Br$_6$In$_2$RbTi (space group #2) by r²SCAN+U+rVV10 => unit cell volume (10 atoms) 346.5 Å³
fcc Ir (space group #225) by MACE-MPA-0 (machine-learned potential) => unit-cell volume (4 atoms) 57.37 Å³, volume per atom 14.34 Å³
BiLaNa$_2$Te$_4$ (space group #10) by OFR2 => unit cell volume (Z = 1) 261.3 Å³
CuIrMg$_2$O$_6$ (space group #1) by r²SCAN => unit cell volume (10 atoms) 102.8 Å³